DFT results

| formula | symmetry | functional | result |
|---|---|---|---|
| Cs$_2$Cu$_3$F$_{12}$Li | R-3m | r²SCAN | d$_{NN}$(Cu–F) 1.84 angstrom; d$_{NN}$(Li–F) 2.03 angstrom; d$_{NN}$(Cs–F) 3.03 angstrom |
| CuLaPd$_4$Sb$_2$ | R-3m | r²SCAN | d$_{NN}$(Pd–Cu) 2.54 angstrom; d$_{NN}$(Pd–Sb) 2.63 angstrom; d$_{NN}$(La–Pd) 3.21 angstrom |
| BaMnS$_4$Sr$_2$ | Cmcm | r²SCAN+rVV10 | d$_{NN}$(Mn–S) 2.36 angstrom; d$_{NN}$(Sr–S) 2.89 angstrom; d$_{NN}$(Ba–S) 3.25 angstrom |
| BaPtSb$_2$ | Cmcm | r²SCAN+rVV10 | d$_{NN}$(Pt–Sb) 2.68 angstrom; d$_{NN}$(Ba–Sb) 3.57 angstrom |
| Pd2AuZn3 | P4/mmm | r²SCAN | d$_{NN}$(Pd–Zn) 2.63 angstrom; d$_{NN}$(Au–Zn) 2.75 angstrom |
| FeMg$_2$MoO$_6$ | P1 | r²SCAN+U | d$_{NN}$(Mo–O) 1.85 angstrom; d$_{NN}$(Fe–O) 1.96 angstrom; d$_{NN}$(Mg–O) 2.00 angstrom |
| Pt$_2$Ti$_3$Zn | Pmma | r²SCAN | d$_{NN}$(Ti–Pt) 2.71 angstrom; shortest Ti–Ti distance 2.71 angstrom; d$_{NN}$(Ti–Zn) 2.76 angstrom |
| In$_6$PtSr$_2$ | P-3m1 | r²SCAN | d$_{NN}$(Pt–In) 2.77 angstrom; d$_{NN}$(Sr–In) 3.43 angstrom |
| RbAgOsCl6 | P1 | r²SCAN+rVV10 | d$_{NN}$(Os–Cl) 2.28 angstrom; d$_{NN}$(Ag–Cl) 2.55 angstrom; d$_{NN}$(Rb–Cl) 3.16 angstrom |
| S$_3$SnTi | Pnma | r²SCAN+rVV10 | d$_{NN}$(Ti–S) 2.42 angstrom; d$_{NN}$(Sn–S) 2.57 angstrom |
| Co$_2$Ir | Cm | r²SCAN | shortest Co–Co distance 2.50 angstrom; d$_{NN}$(Co–Ir) 2.52 angstrom |
| CoO$_6$ReSr$_2$ | P2$_1$/c | r²SCAN+U | d$_{NN}$(Re–O) 1.89 angstrom; d$_{NN}$(Co–O) 2.06 angstrom; d$_{NN}$(Sr–O) 2.54 angstrom |
| NbScZr$_2$ | P4/mmm | r²SCAN | d$_{NN}$(Zr–Nb) 2.94 angstrom; d$_{NN}$(Sc–Zr) 3.21 angstrom |
| Cs2TlRuCl6 | Fm-3m | r²SCAN+rVV10 | d$_{NN}$(Ru–Cl) 2.37 angstrom; d$_{NN}$(Tl–Cl) 2.95 angstrom; d$_{NN}$(Cs–Cl) 3.77 angstrom |
| GaSr$_3$Zn$_3$ | C2/m | r²SCAN | d$_{NN}$(Zn–Ga) 2.59 angstrom; shortest Zn–Zn distance 2.60 angstrom; d$_{NN}$(Sr–Zn) 3.21 angstrom |
| Br$_6$CsRe | C2/c | r²SCAN+rVV10 | d$_{NN}$(Re–Br) 2.48 angstrom; d$_{NN}$(Cs–Br) 3.66 angstrom |
| V4Ga5Al | P4/m | r²SCAN | shortest Ga–Ga distance 2.53 angstrom; d$_{NN}$(V–Ga) 2.55 angstrom; d$_{NN}$(Ga–Al) 2.59 angstrom |
| Na$_3$OS$_3$V | Cmc2$_1$ | r²SCAN | d$_{NN}$(V–O) 1.65 angstrom; d$_{NN}$(V–S) 2.17 angstrom; d$_{NN}$(Na–O) 2.30 angstrom |
| MnPd$_3$Zn$_4$ | P4/mmm | r²SCAN | d$_{NN}$(Pd–Zn) 2.61 angstrom; d$_{NN}$(Mn–Zn) 2.66 angstrom |
| Ce$_2$PuRb$_3$S$_6$ | C2/m | r²SCAN+rVV10 | d$_{NN}$(Pu–S) 2.83 angstrom; d$_{NN}$(Ce–S) 2.87 angstrom; d$_{NN}$(Rb–S) 3.33 angstrom |
| Na2Cd2O3 | P21/c | r²SCAN | d$_{NN}$(Cd–O) 2.18 angstrom; d$_{NN}$(Na–O) 2.30 angstrom |
| AlCaGaZn$_2$ | I-4m2 | r²SCAN | shortest Zn–Zn distance 2.45 angstrom; d$_{NN}$(Zn–Al) 2.59 angstrom; d$_{NN}$(Zn–Ga) 2.59 angstrom; d$_{NN}$(Ca–Zn) 3.14 angstrom |
| B$_6$GdH$_{24}$K$_3$ | P2$_1$/c | r²SCAN | d$_{NN}$(B–H) 1.21 angstrom; d$_{NN}$(Gd–H) 2.31 angstrom; d$_{NN}$(K–H) 2.62 angstrom |
| HfTi$_4$Zn | P4/mmm | r²SCAN | d$_{NN}$(Ti–Zn) 2.75 angstrom; shortest Ti–Ti distance 2.85 angstrom; shortest Hf–Hf distance 3.00 angstrom |